Calculated properties

compound, space group, theory, theoretical bandgap energy [eV]
Rb6GaBAs4, C2, DFT-HSE06, 1.71
calcium zinc sulfide Ca2ZnS3, P-3m1, DFT-HSE06, 3.50
Zn3Al2SeS5, Cm, DD-RSH-CAM with spin-orbit coupling, 3.90
Ti5VC3, C2/m, DFT-r2SCAN, 0.00